Calculated properties

Pt5InPb in P4/mmm / PET-MAD-S 1.6 (machine-learned potential) / volume of the conventional unit cell (Z = 1): 127.0 Å³ / volume per atom: 18.14 Å³
Ni3GaSi2 in P6/mmm / PBEsol / cell volume V (6 atoms): 77.19 Å³
Sc3FeC4 in Immm, No. 71 / r2SCAN / unit cell volume (16 atoms): 179.7 Å³ / volume per atom: 11.23 Å³
sodium oxide in P4_2/mnm, No. 136 / HSE06 / unit-cell volume: 98.72 Å³ / number of atoms in the cell: 6 / volume per atom: 16.45 Å³
Ba2BiO4 in Cmce, No. 64 / r2SCAN / unit cell volume: 515.2 Å³ / number of formula units Z: 4
TaMoN in P4/nmm / rev-vdW-DF2 / conventional cell volume: 73.74 Å³ / number of atoms in the cell: 6
ordered Sr0.75Ca0.25HgO2 in Pm, No. 6 / SevenNet-l3i5 (machine-learned potential) / unit cell volume: 259.9 Å³ / number of atoms in the cell: 16
CsPbO6I in P312 / PBE0+SOC / unit-cell volume (9 atoms): 174.0 Å³ / volume per atom: 19.34 Å³